At the r²SCAN+rVV10 on a learned potential's paths level, lanthanum vacancy hopping in La5CuBi3 in No. 193 (path: the easiest) shows a migration barrier of 0.85 eV. According to r²SCAN+U, NiCoAsO6 in No. 163 has a quadrupole coupling size (Co) of 108 MHz, a highest NQR line (Co) of 23.2 MHz, a field gradient Vzz (As) of 2.66 ×10²¹ V/m², a field gradient's asymmetry (As) of 0.00, a quadrupole coupling size (As) of 20.0 MHz and a highest NQR line (As) of 9.99 MHz. At the r2SCAN level, CdRhF6 in No. 148 (remark: without LO-TO splitting) shows a top optical phonon of 605 cm⁻¹. According to HSE06, a (100) film of HfWTi2O8 (about 10 Å thick ({100} on the underlying tetragonal axes), with S for the outermost O) has a largest spin moment on one atom of 0.768 μB. According to r2SCAN, Sn(SeO3)2 in No. 205 has a strongest Raman line of 536 cm-1, a strongest Raman line percent of area of 43, a strongest Raman line efficiency of 250 ×10⁻⁹ per cm per sr, a total Raman efficiency of 590 ×10⁻⁹ per cm per sr and a mean electronic permittivity of 3.24. At the r2SCAN level, La3Pt8In in R3m shows an absorption of a small sphere in water (400 to 700 nm) of 12 μm²/μm³ and an absorption of a small sphere in water (700 to 1350 nm) of 4.9 μm²/μm³. At the r²SCAN+rVV10 level, C18H14O in No. 2 shows an energy above hull of 163 meV/atom, a cohesive energy of 5.33 eV/atom and a density of 1.39 g/cm³. According to r²SCAN+rVV10, PbTb2Te4 in P2/m has a shear modulus of 24 GPa and a Young's modulus of 59 GPa. According to r2SCAN, a neutral silicon-site vacancy in LiTiIrSi in No. 216 (64 atoms per supercell, pure elements as reference) has a defect formation energy of 4.84 eV. According to r2SCAN, Pt3Sn2Ge2 in No. 12 has a mean Bader basin volume (Pt) of 22.1 Å³, a mean Bader basin volume (Sn) of 21.0 Å³ and a mean Bader basin volume (Ge) of 15.2 Å³. At the r²SCAN+rVV10 level, NiAs-type TiSe in No. 194 shows a density of states within about 0.4 eV of the Fermi level of 0.640 states/eV per atom. At the r2SCAN level, SrPdGaSi2 in No. 119 shows an elastic constant (C11) of 143 GPa, an elastic constant (C12) of 57.3 GPa, an elastic constant (C13) of 60.6 GPa, an elastic constant (C33) of 174 GPa and an elastic constant (C66) of 35.7 GPa. According to MACE-MPA-0 (machine-learned potential), CuScO2 in Pna21 (on the lattice of CuGaO2) (remark: without LO-TO splitting) has a top optical phonon of 613 cm⁻¹. According to r2SCAN, a (11-20)-oriented SrMgPdAg surface in No. 160 (11.5 Å slab) has a surface energy of 0.83 J/m². At the r2SCAN level, Gd3CuSnS7 in No. 173 shows an other spins edge below the valence band top of 0.04 eV and an other spins edge above the conduction band bottom of 0.02 eV. At the r²SCAN with HSE06 band edges level, an oxygen-site vacancy in Sr2ZnPdO5 in No. 36 (4a position, fractional coordinates 0, 0.36, 0.68, equilibrated with the crystal's decomposition phases) shows a formation energy with Fermi level in mid gap of 1.68 eV.